{"compound": "beta-Cd(OH)2", "method": "r²SCAN+rVV10", "EFG tensor eigenvalue V_zz for H [×10²¹ V/m²]": 4.32, "asymmetry parameter of the electric field gradient at H": 0.00, "magnitude of e²qQ/h at the H site [MHz]": 0.299, "position of the highest-frequency peak in the hydrogen NQR spectrum [MHz]": 0.224}